Computed values

Within r²SCAN, IrRu2O6 (P321, No. 150) (remark: metallic, and in good metals electrons carry most of the heat) is found to have a bulk-to-shear modulus ratio of 2.86, a longitudinal sound velocity of 6.50 km/s, a shear sound velocity of 3.17 km/s, an average sound speed v_avg of 3.56 km/s, a Debye characteristic temperature of 486 K and a κ_L,min of 1.5 W/(m·K).
Within r²SCAN, CsNpAs2O8 (P-3, No. 147) is found to have a valence-band effective DOS at 300 K of 1.1e+21 cm^-3, a spacing between the uppermost valence band and the next one of like spin of 0.35 eV and a separation of the valence-band edges of the two spin channels of 1.04 eV.
Within r²SCAN shifted to the HSE06 gap, Cu2La2O2TeSe (P4mm, No. 99) is found to have a computed excess of the optical onset over the energy gap of 0.16 eV, an energy at which direct absorption first reaches 10 per micrometre of 3.18 eV, a direct absorption coefficient at 589 nm of 0.00 per μm and a η_max of an ideal 0.5 μm thick solar cell (direct transitions only) of 12.1 %.
Y5Sb3 (P63/mcm) was studied in r²SCAN (remark: the magnetic order is undecided), where its maximum on-site magnetic moment equals 0.26 μB, its saturation magnetisation μ_0M_s equals 0.07 T, its absolute spin polarisation at the Fermi level equals 13 % and its min(E_non-FM) − E_FM equals 1 meV per magnetic atom.
Na4Si2Te5 (P-1, No. 2) was studied in r²SCAN+rVV10, where its mean Bader charge on sodium atoms equals 0.85 e, its mean Bader charge on silicon atoms equals 0.74 e and its mean Bader charge on tellurium atoms equals -0.97 e.
Within HSE06, the N self-interstitial (N_i) in In2C3N6 (R-3c, No. 167) (remark: further charges may be stable) is found to have a charge-state transition level (3+/2+) referenced to the VBM of 0.42 eV, a charge-state transition level (3+/2+) under the CBM of 2.95 eV, a charge-state transition level (2+/1+) referenced to the VBM of 0.98 eV, a charge-state transition level (2+/1+) under the CBM of 2.38 eV, a charge-state transition level (1+/0) referenced to the VBM of 1.01 eV and a charge-state transition level (1+/0) under the CBM of 2.36 eV.
AuNiV2 (P4/mmm, No. 123) was studied in r²SCAN, where its ρλ figure of merit along the worst transport axis equals 13.6 ×10⁻¹⁶ Ω m².
ZnMg4Y (Pmma, No. 51) was studied in r²SCAN, where its compression modulus equals 47 GPa.
Within r²SCAN, Ir2Bi2O7 (Fd-3m, No. 227) (remark: has imaginary modes) is found to have a lowest phonon frequency ω_min (imaginary shown as negative) of -15 cm⁻¹.
SnAuAg2 (P4/mmm, No. 123) was studied in MACE-MPA-0 (machine-learned potential), where its cell volume per atom equals 19.6 Å3/atom.
Within r²SCAN, a dilute Nb solute in Sn4Ni3 (C2/m, No. 12) (remark: it replaces Sn) is found to have a solution energy E_sol at solute saturation of 1.23 eV and a solute relaxation volume of -4.6 Å³ per solute atom.
Ni2TiAs2 (P-3m1, No. 164) was studied in r²SCAN+rVV10 (remark: the magnetic order is undecided), where its maximum on-site magnetic moment equals 0.14 μB, its saturation magnetisation μ_0M_s equals 0.06 T, its absolute spin polarisation at the Fermi level equals 12 % and its min(E_non-FM) − E_FM equals 0.8 meV per magnetic atom.
Within HSE06 + SOC, electrons in Bi2CaTe4 (R-3m, No. 166) is found to have a peak thermoelectric power factor per relaxation time at 300 K for a thermopower magnitude of 100 μV/K or more of 1.6 ×10¹⁰ W/(m K² s), a peak thermoelectric power factor per relaxation time at 600 K for a thermopower magnitude of 100 μV/K or more of 4.1 ×10¹⁰ W/(m K² s) and a peak thermoelectric power factor per relaxation time at 900 K for a thermopower magnitude of 100 μV/K or more of 14 ×10¹⁰ W/(m K² s).
A neutral In vacancy defect (VIn) (13-fold site) in In4Ir2Y5 (Pbam, No. 55) (44-atom simulation cell, with respect to the elemental phases) was studied in PET-OMAD-S (machine-learned potential), where its E_form equals 2.09 eV.
Within HSE06, Bi3Mn6SeS2 (C2/m, No. 12) is found to have an electronic density of states near the Fermi level (within about 0.4 eV) of 0.191 states/eV per atom, a spin polarisation near the Fermi level of 11.09 %, a largest single-site spin moment (m_max) of 4.577 μB and an energy relative to the composition-weighted average of Mn2BiS and Mn2BiSe in their R-3m forms of 1.848 meV/atom.
Within r²SCAN shifted to the HSE06 gap, SnIr2Ta2Ge (Pm, No. 6) is found to have a computed excess of the optical onset over the energy gap of 0.74 eV, an energy at which direct absorption first reaches 10 per micrometre of 2.58 eV, a direct absorption coefficient at 589 nm of 0.22 per μm and a η_max of an ideal 0.5 μm thick solar cell (direct transitions only) of 11.8 %.